Computed values

V6CrCo (space group Pm-3) was studied in r2SCAN + spin-orbit coupling, where its m_orb(Cr) for M ∥ a equals -0.014 μB.

Zr2Mn3Ni (space group R-3m, #166) was studied in r2SCAN + spin-orbit coupling, where its Ni orbital moment for magnetization along the c axis equals 0.040 μB and its m_orb(Ni) for M ∥ a equals 0.036 μB.

VNi6Pd (space group P4/mmm, #123) was studied in r2SCAN + spin-orbit coupling, where its V orbital moment for magnetization along the c axis equals -0.006 μB, its m_orb(V) for M ∥ a equals -0.004 μB and its m_orb(Pd) for M ∥ a equals 0.013 μB.

Within r2SCAN + spin-orbit coupling, FeIr2Ge4 (space group C2/m, #12) is found to have a m_orb(Fe) for M ∥ b of 0.068 μB.

1T-vanadium disulfide was studied in r2SCAN + spin-orbit coupling, where its V orbital moment for magnetization along the c axis equals -0.013 μB and its m_orb(V) for M ∥ a equals -0.019 μB.

Within r2SCAN + spin-orbit coupling, VCr2Mn (space group Immm, #71) is found to have a V orbital moment for magnetization along the c axis of -0.021 μB and a m_orb(V) for M ∥ a of -0.018 μB.

Co14NiGe (space group Amm2, #38) was studied in r2SCAN + spin-orbit coupling, where its Ni orbital moment for magnetization along the c axis equals 0.027 μB.

Within r2SCAN + spin-orbit coupling, NbMnCo4 (space group F-43m, #216) is found to have a m_orb(Nb) for M ∥ a of -0.022 μB, a m_orb(Mn) for M ∥ a of 0.019 μB and a m_orb(Co) for M ∥ a of 0.078 μB.